Computed values

Ba₃RhAu (P2₁/m) by r2SCAN meta-GGA → elastic tensor component C44 11.8 GPa, elastic tensor component C55 9.1 GPa, elastic tensor component C66 10.6 GPa, elastic tensor component C15 -2.7 GPa, elastic tensor component C25 0.2 GPa, elastic tensor component C35 -5.9 GPa
Ta3PoI7 (P3m1) by r2SCAN+rVV10 → E above hull 3 meV atom⁻¹, atomisation energy per atom 3.92 eV per atom, ρ 7.59 g cm⁻³, SOC-corrected formation energy -0.469 eV per atom
bixbyite indium(III) oxide (Ia3̄) by r2SCAN with the gap of HSE06, with independent particles → highest principal refractive index n_max (λ → ∞) 1.99, single-oscillator energy E0 8.0 eV
Mg₂Hg₂PbGe₃As₈ (C2) by r2SCAN meta-GGA → average bond length from Pb to its 4 closest atoms 2.688 angstrom, average bond length from Ge to its 4 closest atoms 2.456 angstrom
2H-LiTaSe2 (P63/mmc) by HSE06 hybrid DFT → average volume per atom 17.8 Å³ per atom
H₅NCl₂ (Imm2), +1.8% shear strain between [010] and [001] by HSE06+D3 → mean nearest-neighbour (NN) spacing 1.218 angstrom, shortest N–neighbor distance in the first coordination shell 1.027 angstrom, maximum first-shell bond length around nitrogen 1.032 angstrom
CoZrSbO₆ (P4₂nm) by r2SCAN+U → Sb 5p electron count per atom (filled states) 1.0, antimony 5p band centre (filled states only, valence band top at zero) -4.82 eV, O 2p electron count per atom (filled states) 5.0, oxygen 2p band centre (filled states only, valence band top at zero) -2.58 eV
C8H6CuN8 (C2/c) by r2SCAN+rVV10 → average atomic basin volume of copper from Bader analysis 9.3 Å^3, average atomic basin volume of carbon from Bader analysis 10.2 Å^3, average atomic basin volume of nitrogen from Bader analysis 19.6 Å^3, average atomic basin volume of hydrogen from Bader analysis 3.9 Å^3
Sr₃Rh₄Pb₁₃ (Pm3̄n) by r2SCAN meta-GGA → bare plasma frequency ωpl 2.27 eV, rms electron group velocity at EF 3.35 ×10⁵ m/s, ρλ 35.9 ×10⁻¹⁶ Ω m²
C₈H₂₀ClLiO₈ (C2/c) by HSE06 hybrid DFT → calculated direct band gap 7.62 eV, calculated Eg (with SOC) 7.58 eV
EuPdIn₄ (Cmcm) by r2SCAN meta-GGA → magnetic moment per atom 0.00 Bohr magnetons per atom
IrGaSn (I4/mmm) by r2SCAN meta-GGA → Fermi-level DOS including spin-orbit effects 0.34 per eV per atom